{"compound": "rock-salt holmium monoselenide", "space_group": "Fm-3m", "method": "r2SCAN", "scattering efficiency of the strongest Raman-active phonon [×10⁻⁹ per cm per sr]": 0, "Raman scattering efficiency integrated over the whole spectrum [×10⁻⁹ per cm per sr]": 0}
{"compound": "SrV2O6", "space_group": "C2/c", "system": "holes", "method": "r2SCAN with spin–orbit coupling", "remark": "The holes are so heavy that they may hop rather than move in bands, which the calculation assumes", "(PF/τ)_max (300 K) [×10¹⁰ W/(m K² s)]": 8.1, "(PF/τ)_max (600 K) [×10¹⁰ W/(m K² s)]": 8.7, "(PF/τ)_max (900 K) [×10¹⁰ W/(m K² s)]": 9.7}
{"compound": "orthorhombic NaSr₃Br₇", "space_group": "Cmcm", "method": "r2SCAN+rVV10", "DOS effective mass md* of the conduction band [m0]": 0.37, "CB effective density of states at 300 K [cm^-3]": 5.5e+18, "energy separation between the two lowest conduction bands [eV]": 0.61, "hole effective mass [m0]": 1.4, "hole density-of-states effective mass [m0]": 6.8, "effective density of states in the valence band at 300 K [cm^-3]": 4.4e+20}
{"compound": "orthorhombic Y₂RhGe₃", "space_group": "Pmm2", "method": "r2SCAN", "EFG Vzz (Rh) [×10²¹ V/m²]": 11.0, "ηQ(Rh)": 0.31}
{"compound": "triclinic C₁₃H₁₆N₂O₄", "space_group": "P-1", "method": "r2SCAN+rVV10", "E_form [eV/atom]": -0.24}
{"compound": "monoclinic Cs₃Pr₂HoSe₆", "space_group": "C2/m", "method": "HSE06", "remark": "4f levels left out", "calculated minimum direct energy gap [eV]": 2.95}
{"compound": "tetragonal LaScRh₂Te₂", "space_group": "P-4m2", "method": "PBEsol+DMFT", "calculated bandgap [eV]": 0.53}
{"compound": "rhombohedral PuPt₅", "space_group": "R3m", "method": "PET-OMat-S (machine-learned potential)", "E_form [eV/atom]": -0.46, "experiment": "PuPt5 (phase not stated): formation enthalpy -265 kJ/mol (298 K, Knudsen effusion mass spectrometry)"}
{"compound": "Ba3TeSe2", "space_group": "Immm", "method": "r2SCAN+rVV10", "hole effective mass along [100] [m0]": 0.50, "mh* along c [m0]": 0.88, "hole effective mass along b [m0]": 1.1}
{"compound": "Ba3MgAg3", "space_group": "C2/m", "method": "r2SCAN", "bulk modulus K [GPa]": 23}
{"compound": "hexagonal tungsten silicide", "system": "uniaxial strain ∥ [0001]: +1%", "method": "LDA", "remark": "doubtful: the gap is so narrow that the bands may be crossed or inverted", "calculated direct band gap [eV]": 0.670}
{"compound": "C10H8Br4N2Pt", "space_group": "Pc", "method": "r2SCAN+rVV10", "occupation n_2p per C atom": 2.8, "DOS-weighted average of E − E_VBM over occupied C 2p states [eV]": -5.13, "occupation n_4p per Br atom": 5.4, "DOS-weighted average of E − E_VBM over occupied Br 4p states [eV]": -1.21}
{"compound": "Sr3CoRuO6", "space_group": "C2/c", "method": "r2SCAN+U", "largest phonon frequency in the Brillouin zone [cm-1]": 658, "mean phonon frequency [cm-1]": 288, "Debye temp. (from avg. phonon frequency) [K]": 553, "max. phononic bandgap width [cm-1]": 20, "zero-point vibrational energy [meV atom⁻¹]": 53.6, "constant-volume specific heat capacity at 298 K [J g⁻¹ K⁻¹]": 0.440}
{"compound": "wurtzite beryllium monoxide", "space_group": "P6₃mc", "method": "r2SCAN", "size of the O NMR quadrupolar coupling CQ [MHz]": 0.071, "highest nuclear quadrupole resonance frequency of oxygen [MHz]": 0.021}
{"compound": "monoclinic HgN₆", "space_group": "P2₁/c", "method": "rev-vdW-DF2", "directionally averaged hole effective mass (harmonic mean) [m0]": 2.447}
{"compound": "monoclinic La₂AmO₅", "space_group": "C2/c", "method": "r2SCAN", "minimum Am–O interatomic distance [Å]": 2.13, "minimum La–O interatomic distance [Å]": 2.32}
{"compound": "tetragonal Ca₂AgZn₄Al₃", "space_group": "P-4m2", "method": "r2SCAN", "ε1 at 633 nm": -11, "dielectric loss factor ε″ at 633 nm wavelength": 13}
{"compound": "C5H10Ag2N4S2", "space_group": "P2/c", "method": "r2SCAN+rVV10", "EFG Vzz (Ag) [×10²¹ V/m²]": -15.2, "ηQ(Ag)": 0.16, "EFG Vzz (S) [×10²¹ V/m²]": 20.3, "ηQ(S)": 0.17, "size of the S NMR quadrupolar coupling CQ [MHz]": 34.1, "highest nuclear quadrupole resonance frequency of sulfur [MHz]": 17.2}
{"compound": "γ′-tetracobalt nitride", "system": "(001) plane strained biaxially by +0.8%", "method": "r2SCAN", "V/N [Å³/atom]": 10.3}
{"compound": "tetragonal sodium octafluoroprotactinate", "space_group": "I4/mmm", "system": "electrons", "method": "r2SCAN with spin–orbit coupling", "remark": "The electrons are so heavy that they may hop rather than move in bands, which the calculation assumes", "S (900 K, doping 1e+18 cm⁻³) [μV K⁻¹]": -870, "S (900 K, doping 1e+19 cm⁻³) [μV K⁻¹]": -672, "S (900 K, doping 1e+20 cm⁻³) [μV K⁻¹]": -473, "S (900 K, doping 1e+21 cm⁻³) [μV K⁻¹]": -272}
{"compound": "orthorhombic Na₂TlInI₄", "space_group": "Imma", "method": "PBEsol", "V/N [Å³/atom]": 36.7}
{"compound": "Pnma SnSe(100)/P3₂21 SiO₂(10-10) interface", "method": "r2SCAN+rVV10 with HSE06 band edges", "VBM of SnSe relative to SiO₂ [eV]": 4.12, "CBM of SnSe relative to SiO₂ [eV]": -2.77}
{"compound": "Sn5SSe2Te2", "space_group": "R3m", "method": "r2SCAN", "E_form [eV/atom]": -0.34}
{"compound": "orthorhombic MnScInS₃", "space_group": "Cmcm", "method": "r2SCAN", "total magnetic moment per atom [Bohr magnetons per atom]": 0.00}
{"compound": "tetragonal V₄Cr₃Ga", "space_group": "P4/mmm", "method": "r2SCAN", "relative change in magnetic moment per unit volumetric strain, (dM/M)/(dV/V)": 8.71, "B [GPa]": 99.4}
{"compound": "cubic Cr₄RuRh", "space_group": "F-43m", "method": "r2SCAN", "bulk modulus K [GPa]": 258}
{"compound": "tetragonal LaMgGe(103) surface", "space_group": "P4/nmm", "method": "r2SCAN", "work function φ [eV]": 2.73}
{"compound": "amorphous 54Ta₂O₅-46Nb₂O₅ (mol%)", "method": "r2SCAN+rVV10", "remark": "a learned potential made the glass; the cells have voids", "cv (harmonic, 500 K) [J g⁻¹ K⁻¹]": 0.425, "cv (harmonic, 600 K) [J g⁻¹ K⁻¹]": 0.441}
{"compound": "rhombohedral K₄La₃ScS₈", "space_group": "R-3m", "method": "r2SCAN+rVV10", "CBM effective mass [m0]": 0.77}
{"compound": "SrAu2Al2", "space_group": "P4/nmm", "method": "r2SCAN", "EFG Vzz (Sr) [×10²¹ V/m²]": 1.84, "ηQ(Sr)": 0.00, "size of the Sr NMR quadrupolar coupling CQ [MHz]": 13.6, "highest nuclear quadrupole resonance frequency of strontium [MHz]": 2.26}
{"compound": "InGa7Sb8", "space_group": "F-43m", "method": "r2SCAN+rVV10", "average linear coefficient of thermal expansion (CTE) at 100 K [ppm/K]": 3.6, "average linear coefficient of thermal expansion (CTE) at 200 K [ppm/K]": 6.0, "average linear coefficient of thermal expansion (CTE) at 300 K [ppm/K]": 6.6, "average linear coefficient of thermal expansion (CTE) at 400 K [ppm/K]": 6.9, "average linear coefficient of thermal expansion (CTE) at 500 K [ppm/K]": 7.0, "average linear coefficient of thermal expansion (CTE) at 700 K [ppm/K]": 7.1}
{"compound": "monoclinic ZnCdGa₄O₈", "space_group": "C2/m", "method": "HSE06", "maximum phonon frequency at Γ (simulation cell) [cm-1]": 710.2, "excess enthalpy over a mechanical mixture of Imma ZnGa₂O₄ and Imma CdGa₂O₄ [meV atom⁻¹]": 11.61}